Computed values

## CdO (cadmium oxide) [P42/mnm]
PBEsol results
volume of the unit cell: 136.5 Å³
number of atoms in the cell: 8

## ordered Sc0.5In0.5N [I41/amd]
r2SCAN results
volume of the unit cell (16 atoms): 193.7 Å³
volume per atom: 12.11 Å³

## GaIn3PdSr [Cm]
r2SCAN results
conventional cell volume (24 atoms): 562.7 Å³
volume per atom: 23.45 Å³

## Cr2V [I4/mmm]
LDA results
unit cell volume (Z = 2): 68.00 Å³

## As3Na13Zn4 [R3m]
PBE results
cell volume (hexagonal axes): 1516 Å³
number of atoms in the cell: 60

## SnSb (tin antimonide) [P-3m1]
r2SCAN+rVV10 results
unit cell volume: 346.3 Å³
number of formula units Z: 6

## arsenopyrite-type AsFeTe
r2SCAN results
cell volume V: 215.0 Å³
number of formula units Z: 4

## Cu3SSe2TaTe [Cm]
HSE06+D3 results
unit cell volume (Z = 2): 350.4 Å³
volume per atom: 21.90 Å³

## GeSi3O8 [P-4]
r2SCAN results
cell volume V: 680.4 Å³
number of formula units Z: 3
volume per atom: 18.90 Å³

## Br8Cs6Pb [R-3]
r2SCAN+rVV10 results
conventional cell volume (hexagonal axes): 1937 Å³
number of atoms in the cell: 45
volume per atom: 43.05 Å³

## Fe4O5 [Cmcm]
MACE-MPA-0 (machine-learned potential) results
remark: not the ground state
cell volume V: 385.5 Å³
number of atoms in the cell: 36

## Cu9GeSe12V3 [Cmm2]
r2SCAN results
volume of the unit cell (50 atoms): 1086 Å³

## GaBNSb [Pmm2]
PBE results
unit-cell volume (4 atoms): 71.46 Å³
volume per atom: 17.87 Å³

## Ce4H7N7 [Cm]
PBEsol results
conventional cell volume: 385.2 Å³
number of formula units Z: 2
volume per atom: 10.70 Å³

## Co7Ir2Ni [P3m1]
PBEsol results
conventional cell volume: 114.0 Å³
number of formula units Z: 1

## Ag2S (silver sulfide) [Cmcm]
HSE06 results
cell volume (Z = 4): 268.7 Å³

## rock-salt calcium sulfide
PET-OMat-S (machine-learned potential) results
cell volume V (8 atoms): 186.8 Å³
volume per atom: 23.35 Å³

## AuCuK2Te2 [C2/m]
LDA results
unit cell volume (12 atoms): 387.3 Å³

## F4O2P2 [Cm]
PBE+D3 results
cell volume (Z = 2): 265.9 Å³
volume per atom: 16.62 Å³

## Er3Si4Tb2 [P21/c]
r2SCAN results
volume of the unit cell: 408.4 Å³
number of atoms in the cell: 18

## Heusler Ag2InLi
PBE+D3(BJ) results
cell volume V: 276.9 Å³
number of formula units Z: 4
volume per atom: 17.30 Å³

## Al2LaPd [Cmcm]
r2SCAN results
unit cell volume: 350.3 Å³
number of atoms in the cell: 16

## S3SeW2 [P3m1]
rev-vdW-DF2 results
cell volume V: 109.9 Å³
number of formula units Z: 1
volume per atom: 18.31 Å³

## NaGeSb [P3m1]
SCAN results
unit cell volume (3 atoms): 82.54 Å³

## Fe4NaSb12 [Im-3]
r2SCAN results
unit cell volume: 774.8 Å³
number of atoms in the cell: 34

## Si12TiV4Zr [P2]
PET-MAD-S 1.6 (machine-learned potential) results
volume of the conventional unit cell: 239.9 Å³
number of formula units Z: 1

## Ce2Cl4F3K [Cmmm]
r2SCAN+U results
unit cell volume (Z = 2): 526.4 Å³

## H2Li3Pd2 [I4/mmm]
r2SCAN results
conventional cell volume: 146.7 Å³
number of formula units Z: 2

## A15 Mo3Sn
LDA results
unit cell volume (8 atoms): 127.5 Å³
volume per atom: 15.94 Å³

## BrCd2Cl5Li2 [P1]
MACE-MPA-0 (machine-learned potential) results
volume of the unit cell: 231.8 Å³
number of formula units Z: 1

## Ag5F4H [R-3m]
PBEsol results
unit cell volume (hexagonal axes): 387.4 Å³
number of formula units Z: 3

## Na2NiC2 [P-3m1]
r2SCAN+rVV10 results
volume of the unit cell: 82.30 Å³
number of atoms in the cell: 5